DFT results

formula, symmetry, case, functional, remark, result
K2ThS3, C2/m, -, r²SCAN+rVV10 shifted to the HSE06 gap, -, "E_onset (direct absorption, α = 1/μm) 4.14 eV; calculated excess of the optical onset over the energy gap 0.17 eV; E_onset (direct absorption, α = 10/μm) 4.28 eV; α at 589 nm (direct transitions only) 0.00 per μm; ideal solar cell efficiency for a 0.5 μm thick absorber with direct absorption only 0.0 %"
anatase titania, "I4_1/amd, tetragonal", niobium substitutional on titanium neighboring a magnesium substitutional on titanium, HSE06 hybrid DFT, the host may rearrange around Mg_Ti–Nb_Ti(+2); shallow levels aren't counted, most positive stable charge state 2 e
Ta4W3Ir, "Pmmm, orthorhombic", -, r2SCAN meta-GGA, -, elastic constant C44 139 GPa; elastic constant C55 97.2 GPa; elastic constant C66 103 GPa
C22H24N4O4Zn, "P-1, triclinic", -, r²SCAN+rVV10, -, convex hull distance ΔE_hull 210 meV/atom; cohesive energy 4.86 eV/atom; ρ 1.48 g cm⁻³
Fe3Cu2, "P-3m1, trigonal", -, DFT (PBEsol), -, density of states within about 0.2 eV of the Fermi energy 0.811 states/eV per atom; near-EF spin polarization -71.98 %; largest local magnetic moment (spin contribution) 2.667 μ_B; MAE per unit volume (positive for easy-axis anisotropy) -0.332 MJ/m³; local orbital moment on the most magnetic species 0.067 μ_B
Mn3Se2S2, "P-1, triclinic", -, r2SCAN meta-GGA, -, DOS at EF 0.14 per eV per atom
SrLaTeSe, "R3m, rhombohedral", -, r²SCAN+rVV10, -, volume 31.9 A^3/atom
YPtAl, Pnma, "(101) surface, ending in YPt over Y", r2SCAN meta-GGA, -, work function Φ 3.09 eV
Y2Pt3Al, "P6_3/mmc, hexagonal", -, r2SCAN meta-GGA, -, imaginary dielectric function ε2 (interband only) at 0.5 eV 75; imaginary dielectric function ε2 (interband only) at 0.75 eV 31; imaginary dielectric function ε2 (interband only) at 1 eV 29; imaginary dielectric function ε2 (interband only) at 1.25 eV 29; imaginary dielectric function ε2 (interband only) at 1.5 eV 24; imaginary dielectric function ε2 (interband only) at 2 eV 19
RbNpTeSe, "R3m, rhombohedral", -, r²SCAN+rVV10, -, nearest-neighbour bond length d(Np–Se) 2.98 Å; nearest-neighbour bond length d(Np–Te) 3.16 Å; nearest-neighbour bond length d(Rb–Se) 3.47 Å
Y2FeAl8, P4/mmm, -, r2SCAN meta-GGA, "metallic, and in good metals electrons carry most of the heat", B/G ratio 1.17; longitudinal acoustic velocity 7.02 km/s; transverse elastic wave velocity vt 4.43 km/s; average speed of sound 4.88 km/s; Debye temperature (ΘD) 554 K; minimum lattice thermal conductivity 1.3 W m⁻¹ K⁻¹
Hg2TcCl8, "C2/m, monoclinic", -, r²SCAN+rVV10, -, hole effective mass along a direction 2° from [10−1] 6.5 m_0; hole effective mass along the b axis 7.5 m_0; mh* (30° from c*) 32 m_0